* ZnMoTeO6 [P21212]: r²SCAN+rVV10 ω_max 982 cm⁻¹, highest longitudinal-optic mode frequency at the Brillouin zone centre 982 cm⁻¹, phonon band centre 358 cm⁻¹, Debye temperature from the mean phonon frequency 686 K, largest phonon DOS gap 102 cm⁻¹, ZPE 66.5 meV/atom
* trigonal PtFeBiO₆ [P3̄1c]: r²SCAN+U (remark: may be too low, without LO-TO splitting) ω_max 614 cm⁻¹
* D023-Ga₃Zr: r2SCAN ω_max 255 cm⁻¹, phonon band centre 153 cm⁻¹, Debye temperature from the mean phonon frequency 293 K, largest phonon DOS gap 0 cm⁻¹, ZPE 28.4 meV/atom, heat capacity per unit mass at constant volume and 298 K 0.316 J g⁻¹ K⁻¹
* lanarkite (monobasic lead sulfate): r2SCAN ω_max 1169 cm⁻¹, highest longitudinal-optic mode frequency at the Brillouin zone centre 1167 cm⁻¹, phonon band centre 379 cm⁻¹, Debye temperature from the mean phonon frequency 727 K, largest phonon DOS gap 361 cm⁻¹, ZPE 70.4 meV/atom
* monoclinic Bi₂Sr₂O₂S₃ [C2/m]: r2SCAN ω_max 597 cm⁻¹, highest longitudinal-optic mode frequency at the Brillouin zone centre 597 cm⁻¹, phonon band centre 192 cm⁻¹, Debye temperature from the mean phonon frequency 369 K, largest phonon DOS gap 161 cm⁻¹, ZPE 35.8 meV/atom
* tetragonal MnKAs [P4/nmm]: r²SCAN+rVV10 ω_max 238 cm⁻¹, highest longitudinal-optic mode frequency at the Brillouin zone centre 238 cm⁻¹, phonon band centre 145 cm⁻¹, Debye temperature from the mean phonon frequency 278 K, largest phonon DOS gap 0 cm⁻¹, ZPE 27.0 meV/atom
* NiGaV3Se8 [R3m]: r2SCAN (remark: may be too low, without LO-TO splitting) ω_max 336 cm⁻¹
* orthorhombic PdCs₂Sb₂ [Cmcm]: r²SCAN+rVV10 ω_max 228 cm⁻¹, highest longitudinal-optic mode frequency at the Brillouin zone centre 228 cm⁻¹, phonon band centre 84 cm⁻¹, Debye temperature from the mean phonon frequency 160 K, largest phonon DOS gap 15 cm⁻¹, ZPE 15.5 meV/atom
* huntite-type neodymium ferroborate: r²SCAN+U ω_max 1409 cm⁻¹, highest longitudinal-optic mode frequency at the Brillouin zone centre 1401 cm⁻¹, phonon band centre 523 cm⁻¹, Debye temperature from the mean phonon frequency 1003 K, largest phonon DOS gap 197 cm⁻¹, ZPE 97.2 meV/atom
* NiTi3S6 [P-31c]: r2SCAN ω_max 404 cm⁻¹, phonon band centre 234 cm⁻¹, Debye temperature from the mean phonon frequency 449 K, largest phonon DOS gap 19 cm⁻¹, ZPE 43.6 meV/atom, heat capacity per unit mass at constant volume and 298 K 0.563 J g⁻¹ K⁻¹
* monazite-type strontium chromate: r2SCAN ω_max 1017 cm⁻¹, highest longitudinal-optic mode frequency at the Brillouin zone centre 1016 cm⁻¹, phonon band centre 385 cm⁻¹, Debye temperature from the mean phonon frequency 739 K, largest phonon DOS gap 418 cm⁻¹, ZPE 71.6 meV/atom
* tetragonal barium tritelluride (BaTe₃) [P4̄2₁m]: r²SCAN+rVV10 ω_max 167 cm⁻¹, highest longitudinal-optic mode frequency at the Brillouin zone centre 167 cm⁻¹, phonon band centre 85 cm⁻¹, Debye temperature from the mean phonon frequency 163 K, largest phonon DOS gap 30 cm⁻¹, ZPE 15.8 meV/atom
* rhombohedral TaCu₃Te₃S [R3m]: r²SCAN+rVV10 ω_max 404 cm⁻¹, highest longitudinal-optic mode frequency at the Brillouin zone centre 404 cm⁻¹, phonon band centre 150 cm⁻¹, Debye temperature from the mean phonon frequency 289 K, largest phonon DOS gap 137 cm⁻¹, ZPE 28.0 meV/atom
* alpha-lithium amide [I4̄]: r2SCAN ω_max 3510 cm⁻¹, phonon band centre 996 cm⁻¹, Debye temperature from the mean phonon frequency 1911 K, largest phonon DOS gap 1832 cm⁻¹, ZPE 185.2 meV/atom, heat capacity per unit mass at constant volume and 298 K 2.43 J g⁻¹ K⁻¹
* rhombohedral Ti₂SnP₃O₁₂ [R3̄c]: r²SCAN+U (remark: has imaginary modes; may be too low, without LO-TO splitting) ω_max 1059 cm⁻¹
* hexagonal SnPdLa [P6̄2m]: r2SCAN ω_max 172 cm⁻¹, phonon band centre 104 cm⁻¹, Debye temperature from the mean phonon frequency 199 K, largest phonon DOS gap 7 cm⁻¹, ZPE 19.3 meV/atom, heat capacity per unit mass at constant volume and 298 K 0.201 J g⁻¹ K⁻¹
* O3-type potassium chromite: r²SCAN+U ω_max 623 cm⁻¹, phonon band centre 342 cm⁻¹, Debye temperature from the mean phonon frequency 657 K, largest phonon DOS gap 14 cm⁻¹, ZPE 63.7 meV/atom, heat capacity per unit mass at constant volume and 298 K 0.636 J g⁻¹ K⁻¹
* monoclinic aluminum monoselenide (AlSe) [C2/m]: r²SCAN+rVV10 ω_max 476 cm⁻¹, phonon band centre 216 cm⁻¹, Debye temperature from the mean phonon frequency 414 K, largest phonon DOS gap 47 cm⁻¹, ZPE 40.1 meV/atom, heat capacity per unit mass at constant volume and 298 K 0.421 J g⁻¹ K⁻¹
* niobium indium carbide MAX phase: r2SCAN ω_max 624 cm⁻¹, phonon band centre 274 cm⁻¹, Debye temperature from the mean phonon frequency 525 K, largest phonon DOS gap 297 cm⁻¹, ZPE 50.9 meV/atom, heat capacity per unit mass at constant volume and 298 K 0.268 J g⁻¹ K⁻¹
* tetragonal lead tetrafluoride (PbF₄) [I4/mmm]: r²SCAN+rVV10 ω_max 635 cm⁻¹, highest longitudinal-optic mode frequency at the Brillouin zone centre 635 cm⁻¹, phonon band centre 241 cm⁻¹, Debye temperature from the mean phonon frequency 463 K, largest phonon DOS gap 193 cm⁻¹, ZPE 44.9 meV/atom
* tetragonal ordered BeTe₀.₆Se₀.₄ [I4̄m2]: r2SCAN ω_max 565 cm⁻¹, phonon band centre 294 cm⁻¹, Debye temperature from the mean phonon frequency 565 K, largest phonon DOS gap 178 cm⁻¹, ZPE 54.7 meV/atom, heat capacity per unit mass at constant volume and 298 K 0.348 J g⁻¹ K⁻¹
* trigonal sodium hexachlororhodate(III) (Na₃RhCl₆) [P3̄1c]: r2SCAN ω_max 325 cm⁻¹, highest longitudinal-optic mode frequency at the Brillouin zone centre 325 cm⁻¹, phonon band centre 172 cm⁻¹, Debye temperature from the mean phonon frequency 330 K, largest phonon DOS gap 54 cm⁻¹, ZPE 32.0 meV/atom
* orthorhombic La₃SbO₄Cl₄ [Pmm2]: r2SCAN ω_max 561 cm⁻¹, highest longitudinal-optic mode frequency at the Brillouin zone centre 561 cm⁻¹, phonon band centre 224 cm⁻¹, Debye temperature from the mean phonon frequency 430 K, largest phonon DOS gap 19 cm⁻¹, ZPE 41.7 meV/atom
* orthorhombic barium tetratitanate (BaTi₄O₉) [Pmmn]: r2SCAN ω_max 948 cm⁻¹, highest longitudinal-optic mode frequency at the Brillouin zone centre 948 cm⁻¹, phonon band centre 368 cm⁻¹, Debye temperature from the mean phonon frequency 706 K, largest phonon DOS gap 0 cm⁻¹, ZPE 68.4 meV/atom